| crystal | symmetry | functional | result |
|---|---|---|---|
| Mg₁₁Pd₄Au₉ | Cmmm, #65 | r²SCAN | field gradient Vzz (Pd) -3.86 ×10²¹ V/m²; field gradient's asymmetry (Pd) 0.40; quadrupole coupling size (Pd) 61.5 MHz; highest NQR line (Pd) 17.9 MHz |
| CoTiTaO₆ | P4₂nm, #102 | r2SCAN+U | field gradient Vzz (Co) -2.59 ×10²¹ V/m²; field gradient's asymmetry (Co) 0.57; quadrupole coupling size (Co) 26.3 MHz; highest NQR line (Co) 5.45 MHz; field gradient Vzz (Ti) 1.95 ×10²¹ V/m²; field gradient's asymmetry (Ti) 0.82 |
| Y5AgSe8 | F-43m | r2SCAN+rVV10 | field gradient Vzz (Ag) 0.00 ×10²¹ V/m² |
| MgRh2PdB | P4/mmm | r²SCAN | field gradient Vzz (Pd) -4.59 ×10²¹ V/m²; field gradient's asymmetry (Pd) 0.00; quadrupole coupling size (Pd) 73.2 MHz; highest NQR line (Pd) 22.0 MHz; field gradient Vzz (B) 0.39 ×10²¹ V/m²; field gradient's asymmetry (B) 0.00 |
| La₂RhPdAu | P2₁/m, #11 | r²SCAN | field gradient Vzz (Rh) -12.3 ×10²¹ V/m²; field gradient's asymmetry (Rh) 0.88; field gradient Vzz (Pd) 9.59 ×10²¹ V/m²; quadrupole coupling size (Pd) 153 MHz; highest NQR line (Pd) 45.9 MHz |
| V2(SO4)3 | C2/c | r2SCAN+U | field gradient Vzz (V) -8.75 ×10²¹ V/m²; field gradient's asymmetry (V) 0.51; quadrupole coupling size (V) 11.0 MHz; highest NQR line (V) 2.29 MHz |
| ScMg₂In | Amm2, #38 | r²SCAN | field gradient Vzz (Sc) -1.69 ×10²¹ V/m²; field gradient's asymmetry (Sc) 0.34; quadrupole coupling size (Sc) 8.98 MHz; highest NQR line (Sc) 1.90 MHz |
| Ca₃Rh₇B₂ | R3̄m, #166 | r²SCAN | field gradient Vzz (B) -0.67 ×10²¹ V/m²; field gradient's asymmetry (B) 0.00; quadrupole coupling size (B) 0.658 MHz; highest NQR line (B) 0.329 MHz |
| In₄GeS₄ | Pa3̄, #205 | r²SCAN | field gradient Vzz (Ge) -0.63 ×10²¹ V/m²; field gradient's asymmetry (Ge) 0.00; quadrupole coupling size (Ge) 3.00 MHz; highest NQR line (Ge) 0.500 MHz |
| CsLiHfS₃ | Cmcm, #63 | r²SCAN | field gradient Vzz (Cs) 10.4 ×10²¹ V/m²; field gradient's asymmetry (Cs) 0.31; quadrupole coupling size (Cs) 0.863 MHz; highest NQR line (Cs) 0.183 MHz; field gradient Vzz (Li) -0.029 ×10²¹ V/m²; field gradient's asymmetry (Li) 0.57 |
| ScRuIn₂ | Cmcm, #63 | r²SCAN | field gradient Vzz (Sc) 3.69 ×10²¹ V/m²; field gradient's asymmetry (Sc) 0.78; quadrupole coupling size (Sc) 19.6 MHz; highest NQR line (Sc) 3.93 MHz; field gradient Vzz (Ru) -8.00 ×10²¹ V/m²; field gradient's asymmetry (Ru) 0.19 |
| La₃Ga₂Al | P4/mmm, #123 | r²SCAN | field gradient Vzz (Ga) 0.15 ×10²¹ V/m²; field gradient's asymmetry (Ga) 0.00; quadrupole coupling size (Ga) 0.610 MHz; highest NQR line (Ga) 0.305 MHz; field gradient Vzz (Al) -0.07 ×10²¹ V/m²; field gradient's asymmetry (Al) 0.00 |
| Pt₆Cu₅Sn | Immm, #71 | r²SCAN | field gradient Vzz (Sn) -6.53 ×10²¹ V/m²; field gradient's asymmetry (Sn) 0.54 |
| MgHfTa | Cmme | r²SCAN | field gradient Vzz (Mg) -0.83 ×10²¹ V/m²; field gradient's asymmetry (Mg) 0.43; quadrupole coupling size (Mg) 3.98 MHz; highest NQR line (Mg) 1.15 MHz; field gradient Vzz (Hf) -13.1 ×10²¹ V/m²; field gradient's asymmetry (Hf) 0.46 |
| chalcopyrite copper indium sulfide | I4̄2d, #122 | r²SCAN | field gradient Vzz (Cu) 0.114 ×10²¹ V/m²; field gradient's asymmetry (Cu) 0.00; quadrupole coupling size (Cu) 0.606 MHz; highest NQR line (Cu) 0.303 MHz; field gradient Vzz (In) 0.168 ×10²¹ V/m²; field gradient's asymmetry (In) 0.00 |
| Rb₂YbCdAs₂ | P4̄m2, #115 | r2SCAN+rVV10 | field gradient Vzz (Rb) -0.95 ×10²¹ V/m²; field gradient's asymmetry (Rb) 0.25; quadrupole coupling size (Rb) 3.06 MHz; highest NQR line (Rb) 1.55 MHz; field gradient Vzz (Cd) 4.70 ×10²¹ V/m²; field gradient's asymmetry (Cd) 0.00 |
| CsIn7S9 | Pmmn | r2SCAN+rVV10 | field gradient Vzz (Cs) 9.21 ×10²¹ V/m²; field gradient's asymmetry (Cs) 0.43; quadrupole coupling size (Cs) 0.764 MHz; highest NQR line (Cs) 0.161 MHz |
| melilite-type Eu₂MnSi₂O₇ | - | r2SCAN+U | field gradient Vzz (Eu) -13.0 ×10²¹ V/m²; field gradient's asymmetry (Eu) 0.34; quadrupole coupling size (Eu) 284 MHz; highest NQR line (Eu) 83.4 MHz; field gradient Vzz (Mn) 3.35 ×10²¹ V/m²; field gradient's asymmetry (Mn) 0.00 |
| CrMnIr₆ | P4/mmm, #123 | r²SCAN | field gradient Vzz (Cr) 0.03 ×10²¹ V/m²; field gradient Vzz (Mn) -0.24 ×10²¹ V/m²; field gradient's asymmetry (Mn) 0.00; quadrupole coupling size (Mn) 1.94 MHz; highest NQR line (Mn) 0.583 MHz |
| YCo₁₂B₆ | R3̄m, #166 | r²SCAN | field gradient Vzz (Y) -2.28 ×10²¹ V/m²; field gradient's asymmetry (Y) 0.00; field gradient Vzz (B) 0.73 ×10²¹ V/m²; field gradient's asymmetry (B) 0.66; quadrupole coupling size (B) 0.715 MHz; highest NQR line (B) 0.382 MHz |
| ScIrPtZn | Pmmm, #47 | r²SCAN | field gradient Vzz (Sc) -1.86 ×10²¹ V/m²; field gradient's asymmetry (Sc) 0.90; quadrupole coupling size (Sc) 9.89 MHz; highest NQR line (Sc) 1.93 MHz; field gradient Vzz (Zn) 1.52 ×10²¹ V/m²; field gradient's asymmetry (Zn) 0.06 |
| RbLuBeF₆ | P2₁/m, #11 | r²SCAN | field gradient Vzz (Rb) 1.60 ×10²¹ V/m²; field gradient's asymmetry (Rb) 0.57; quadrupole coupling size (Rb) 5.15 MHz; highest NQR line (Rb) 2.71 MHz; field gradient Vzz (Lu) -8.06 ×10²¹ V/m²; field gradient's asymmetry (Lu) 0.95 |
| BaRhCuSb₂ | P4/nmm, #129 | r²SCAN | field gradient Vzz (Cu) -0.75 ×10²¹ V/m²; field gradient's asymmetry (Cu) 0.00; quadrupole coupling size (Cu) 3.97 MHz; highest NQR line (Cu) 1.98 MHz |
| BaLuCo₄O₇ | Pna2₁, #33 | r2SCAN+U | field gradient Vzz (Ba) 6.05 ×10²¹ V/m²; field gradient's asymmetry (Ba) 0.74; quadrupole coupling size (Ba) 34.5 MHz; highest NQR line (Ba) 18.8 MHz; field gradient Vzz (Lu) 7.64 ×10²¹ V/m²; field gradient's asymmetry (Lu) 0.99 |
| Ca₂NiO₄ | I4/mmm, #139 | r2SCAN+U | field gradient Vzz (Ca) -2.04 ×10²¹ V/m²; field gradient's asymmetry (Ca) 0.00; quadrupole coupling size (Ca) 2.02 MHz; highest NQR line (Ca) 0.432 MHz; field gradient Vzz (Ni) -1.49 ×10²¹ V/m²; field gradient's asymmetry (Ni) 0.00 |
| Y₂CoP | P2₁/m, #11 | r²SCAN | field gradient Vzz (Co) -3.59 ×10²¹ V/m²; field gradient's asymmetry (Co) 0.63; quadrupole coupling size (Co) 36.4 MHz; highest NQR line (Co) 7.48 MHz; field gradient Vzz (P) 0.84 ×10²¹ V/m²; field gradient's asymmetry (P) 0.50 |
| Ho₅Ni₂Bi | I4/mcm, #140 | r²SCAN | field gradient Vzz (Ni) -2.83 ×10²¹ V/m²; field gradient's asymmetry (Ni) 0.97; quadrupole coupling size (Ni) 11.1 MHz; highest NQR line (Ni) 6.33 MHz; field gradient Vzz (Bi) 1.68 ×10²¹ V/m²; field gradient's asymmetry (Bi) 0.00 |
| Cs₆SCl₂ | Pnnm, #58 | r2SCAN+rVV10 | field gradient Vzz (S) -0.91 ×10²¹ V/m²; field gradient's asymmetry (S) 0.70; quadrupole coupling size (S) 1.53 MHz; highest NQR line (S) 0.826 MHz; field gradient Vzz (Cl) 0.21 ×10²¹ V/m²; field gradient's asymmetry (Cl) 0.33 |
| BaPdPuO₆ | P3̄1c, #163 | r²SCAN | field gradient Vzz (Ba) -14.9 ×10²¹ V/m²; field gradient's asymmetry (Ba) 0.14; quadrupole coupling size (Ba) 84.8 MHz; highest NQR line (Ba) 42.6 MHz; field gradient Vzz (O) 11.5 ×10²¹ V/m²; field gradient's asymmetry (O) 0.55 |
| YAuO | P4/nmm, #129 | r²SCAN | field gradient Vzz (Y) 3.50 ×10²¹ V/m²; field gradient's asymmetry (Y) 0.00; field gradient Vzz (O) 1.11 ×10²¹ V/m²; field gradient's asymmetry (O) 0.00; quadrupole coupling size (O) 0.687 MHz; highest NQR line (O) 0.206 MHz |
| CsLaTeCl₂ | Cmcm, #63 | r2SCAN+rVV10 | field gradient Vzz (Cs) 4.97 ×10²¹ V/m²; field gradient's asymmetry (Cs) 0.97; quadrupole coupling size (Cs) 0.412 MHz; highest NQR line (Cs) 0.079 MHz; field gradient Vzz (La) -14.8 ×10²¹ V/m²; field gradient's asymmetry (La) 0.00 |
| VCr₄Al | P4/mmm, #123 | r²SCAN | field gradient Vzz (V) 0.65 ×10²¹ V/m²; field gradient's asymmetry (V) 0.00; quadrupole coupling size (V) 0.814 MHz; highest NQR line (V) 0.175 MHz; field gradient Vzz (Al) -0.45 ×10²¹ V/m²; field gradient's asymmetry (Al) 0.00 |